At the DFT-r2SCAN level, monoclinic Na2CaTe2O8 (space group P2, no. 3) shows a net spin moment of 0.0 μB per atom. At the r2SCAN+rVV10 level, Hg2SiSe4 (space group I-4) shows a net spin moment of 0.0 μB per atom. At the r2SCAN+rVV10 level, tetragonal Na5InS2 (space group P4/nmm, no. 129) shows a net spin moment of 0.0 μB per atom. According to DFT-r2SCAN, orthorhombic KFe2Se3 (space group Cmcm, no. 63) has a net spin moment of 0.0 μB per atom.